Calculated properties

compound, symmetry, functional, remark, bulk over shear modulus, longitudinal sound speed [km/s], transverse sound speed [km/s], mean sound speed [km/s], Debye temperature [K], minimum lattice thermal conductivity [W/(m K)]
VFe₂Ni₉, P4/mmm, r2SCAN, "metallic, and in good metals electrons carry most of the heat", 2.00, 6.47, 3.54, 3.95, 531, 1.5